First-principles data

* Na₄GaAl₂Si₃O₁₂Cl (space group Cc): DFT-r2SCAN ΔH_f -2.8 eV per atom
* I-42d CdSnP2(110) on P-4m2 AlGaAs2(112) [zincblende (110)], fit 3: r²SCAN+rVV10 ideal work of adhesion 1.75 J m⁻², smallest atom-to-atom distance between the two slabs 2.32 angstrom, interfacial dipole -0.03 eV
* SiO2 (space group Pm-3m), B on Si's site: the study of a defect (r²SCAN, along one configuration coordinate) full width at half maximum of the defect emission at 300 K 0.97 eV, Huang-Rhys factor of the defect 14.8
* CeTiSbO₆ (space group P312): DFT-HSE06 largest sphere-integrated Ce moment magnitude 0.95 μ_B
* Y₃GaOS (space group P2₁/m): DFT-r2SCAN principal EFG component V_zz at the Ga site -7.48 ×10²¹ V/m², η_Q(Ga) 0.63, magnitude of the Ga quadrupole coupling constant 30.9 MHz, highest ν_NQR(Ga) 16.5 MHz, principal EFG component V_zz at the O site 0.44 ×10²¹ V/m², η_Q(O) 0.25
* OsO₄ (space group C2/c): PBE0 calculated VBM–CBM gap 5.9 eV
* Ge₃N₄ (space group Pmn2₁): DFT-r2SCAN density 5.28 g/cm3, energy relative to competing phases 91 meV/atom, cohesive energy of the solid 4.47 eV per atom; vs experiment: Ge3N4 (hexagonal): density 5.25 g/cm³ (powder, 298 K)
* BaTa2F12 (space group P1): DFT-r2SCAN Bader partial charge averaged over Ba sites 1.80 e, Bader partial charge averaged over Ta sites 3.28 e, Bader partial charge averaged over F sites -0.70 e
* CdAlInSeTe₃ (space group P1): PET-OMat-S+D3(BJ) (machine-learned potential) polycrystalline transverse sound velocity 1.784 km/s, Debye temperature (elastic) 187.0 K
* Zr4As3P (space group R-3m): DFT-r2SCAN Fermi-level density of states 0.45 per eV per atom
* Ca₃Mg₄Sn₄ (space group Immm): DFT-r2SCAN electronic density of states N(E_F) with SO coupling 0.14 per eV per atom
* CaCu₂VS₄ (space group I4̄2m), P = 3 GPa: PET-OMat-S (machine-learned potential) volume 20 Å3/atom
* Ba₄Cu₂Si₂₁ (space group Ama2): DFT-r2SCAN ΔH_f -0.2 eV per atom
* Sc₅ZrN₄ (space group C2/m): DFT-r2SCAN Bader partial charge averaged over Sc sites 1.21 e, Bader partial charge averaged over Zr sites 1.99 e, Bader partial charge averaged over N sites -2.01 e
* CuCoAl2 (space group P4/mmm): SevenNet-l3i5 (machine-learned potential) ΔH_f -0.4 eV per atom
* Pd₂CuAu (space group P4/mmm): WC mean density of states in a window of roughly ±0.2 eV centred on E_F 0.740 states/eV per atom, average Fermi velocity 4.260 10⁵ m/s